Simulation summary

We ran Boltzmann equation in PET-MAD, on a structure that the potential relaxed and DFT didn't on CdGa$_{2}$SnP$_{4}$ (I-4, #82) (temperature: 300) and found that its average phonon thermal conductivity at room temperature from Boltzmann transport with an ML potential is 22.94 W/m-K, its MLIP-BTE lattice thermal conductivity κ$_{L}$ in the best-conducting direction at room temperature is 23.94 W/m-K, its lowest principal lattice thermal conductivity (LTC) at room temperature from a phonon BTE calculation with a machine learning potential (MLP) is 20.92 W/m-K, its ratio of maximum to minimum directional lattice thermal conductivity at room temperature from the Boltzmann transport equation with a machine learning interatomic potential is 1.14, its isotopically pure mean κ$_{L}$ at room temperature (MLIP, BTE) is 24.64 W/m-K and its average fractional linewidth Γ/ω at room temperature from the phonon BTE with an ML potential is 0.42 %.
When GePS (Pnma, #62) (temperature: 300) is calculated with Boltzmann equation in PET-MAD, on a structure that the potential relaxed and DFT didn't, the average phonon thermal conductivity at room temperature from Boltzmann transport with an ML potential is 11.75 W/m-K, the MLIP-BTE lattice thermal conductivity κ$_{L}$ in the best-conducting direction at room temperature is 26.09 W/m-K, the lowest principal lattice thermal conductivity (LTC) at room temperature from a phonon BTE calculation with a machine learning potential (MLP) is 2.88 W/m-K, the ratio of maximum to minimum directional lattice thermal conductivity at room temperature from the Boltzmann transport equation with a machine learning interatomic potential is 9.05, the isotopically pure mean κ$_{L}$ at room temperature (MLIP, BTE) is 12.57 W/m-K and the average fractional linewidth Γ/ω at room temperature from the phonon BTE with an ML potential is 0.58 %.
We ran Boltzmann equation in PET-OMat, on a structure that the potential relaxed and DFT didn't on Mg$_{4}$NiO$_{5}$ (I4/mmm, #139) (temperature: 300, grain: 20) and found that its average phonon thermal conductivity at room temperature from Boltzmann transport with an ML potential is 21.33 W/m-K, its MLIP-BTE lattice thermal conductivity κ$_{L}$ in the best-conducting direction at room temperature is 23.68 W/m-K, its lowest principal lattice thermal conductivity (LTC) at room temperature from a phonon BTE calculation with a machine learning potential (MLP) is 16.65 W/m-K, its ratio of maximum to minimum directional lattice thermal conductivity at room temperature from the Boltzmann transport equation with a machine learning interatomic potential is 1.42, its isotopically pure mean κ$_{L}$ at room temperature (MLIP, BTE) is 22.58 W/m-K and its average fractional linewidth Γ/ω at room temperature from the phonon BTE with an ML potential is 1.15 %.
When CsSbTeO6 (Imma) (temperature: 300) is calculated with Boltzmann equation in PET-MAD, on a structure that the potential relaxed and DFT didn't, the average phonon thermal conductivity at room temperature from Boltzmann transport with an ML potential is 5.97 W/m-K, the isotopically pure mean κ$_{L}$ at room temperature (MLIP, BTE) is 5.99 W/m-K, the average fractional linewidth Γ/ω at room temperature from the phonon BTE with an ML potential is 1.42 %, the relative coherence contribution to the lattice thermal conductivity at room temperature (BTE, machine-learned potential) is 6.37 %, the 4ph share of the total scattering rate of heat-carrying phonons at room temperature (phonon BTE with an ML potential) is 7.5 % and the MLIP-BTE mean free path Λ$_{50}$ at 50% thermal conductivity accumulation at room temperature is 30.8 nm.